Computed values

| Compound | Space group | Functional | Plasma frequency [eV] | Rms Fermi velocity [×10⁵ m/s] | Resistivity times mean free path [×10⁻¹⁶ Ω m²] | Lowest plasma frequency [eV] | Highest plasma frequency [eV] | Resistivity times mean free path along best axis [×10⁻¹⁶ Ω m²] |
|---|---|---|---|---|---|---|---|---|
| Au6Zn | P4/mmm | DFT (r2SCAN) | 6.33 | 10.5 | 13.8 | 6.06 | 6.84 | 11.9 |